First-principles data

compound & space group & case & experiment & theory & result \\
\hline
Pt2HfY2 & #127 & - & - & r²SCAN & energy above hull 97 meV/atom; cohesive energy 6.22 eV/atom; states at Fermi level 0.80 per eV per atom; unenhanced Sommerfeld coefficient 9.40 mJ/(mol K²); density 11.03 g/cm³; formation energy with spin-orbit coupling -1.018 eV/atom \\
GaInO3 II & - & - & - & r²SCAN & vibrational entropy (50 K) 5.0 J/(mol K); vibrational entropy (100 K) 21.0 J/(mol K); vibrational entropy (200 K) 59.0 J/(mol K); vibrational entropy (298 K) 93.0 J/(mol K); vibrational entropy (600 K) 168.5 J/(mol K); vibrational entropy (1000 K) 229.0 J/(mol K) \\
CaH2 & #225 & - & CaH2 (Pnma): heat capacity = 41 J/(mol K) (single crystal, 298 K), standard entropy = 41.4 J/(mol K) (298.15 K) & r²SCAN & lowest optical phonon at the zone centre (negative if imaginary) 687.1 cm⁻¹; mean linear thermal expansion coefficient at 300 K 13.29 10⁻⁶/K; mean Grüneisen parameter at 300 K 1.149; heat capacity at constant pressure at 300 K 38.64 J/(mol K); entropy at 298.15 K 35.46 J/(mol K) \\
CoSb2-type IrN2 & - & - & - & r2SCAN, harmonic & ratio of the lowest phonon gap's upper edge to its lower (1 if there is no gap) by r2SCAN 1.66; zero-point energy by r2SCAN 98.4 meV per atom; vibrational entropy at 298 K by r2SCAN 36.6 J/(mol K) \\
Na3N & #62 & - & - & r²SCAN & energy above hull 276 meV/atom; cohesive energy 1.78 eV/atom; states at Fermi level 0.04 per eV per atom; unenhanced Sommerfeld coefficient 0.32 mJ/(mol K²); density 1.94 g/cm³ \\
Ru2Zr3Sc2 & #12 & - & - & r²SCAN & energy above hull 77 meV/atom; cohesive energy 5.74 eV/atom; states at Fermi level 0.97 per eV per atom; unenhanced Sommerfeld coefficient 15.96 mJ/(mol K²); density 6.46 g/cm³ \\
Zr2Fe15Al2 & R-3m & - & - & r²SCAN & energy above hull 94 meV/atom; cohesive energy 4.72 eV/atom; states at Fermi level 0.65 per eV per atom; unenhanced Sommerfeld coefficient 29.1 mJ/(mol K²); density 7.04 g/cm³ \\
CrTiSi2 & #55 & - & - & r²SCAN & energy above hull 50 meV/atom; cohesive energy 4.87 eV/atom; states at Fermi level 0.53 per eV per atom; unenhanced Sommerfeld coefficient 5.04 mJ/(mol K²); density 4.86 g/cm³ \\
compound CoSn & - & - & - & r²SCAN & volume change on forming from the elements -13.1 %; heat of formation -2.34 kJ/mol; energy above competing phases -1.94 kJ/mol \\
Pt5PdCo2 & #139 & +1.2% uniaxial strain along [001] & - & PBEsol+DMFT & electronic heat capacity coefficient γ 195.36 mJ/(mol K²) \\
MnZrGe & - & thin film exposing the (001) face, about 14 Å thick (on the ordered crystal's own axes), with Hf for the outermost Zr & - & PBEsol+DMFT & electronic heat capacity coefficient γ 14.451 mJ/(mol K²) \\
AlCu5Co2 & #166 & -1.5% uniaxial strain along [0001] & - & PBEsol+DMFT & electronic heat capacity coefficient γ 71.408 mJ/(mol K²) \\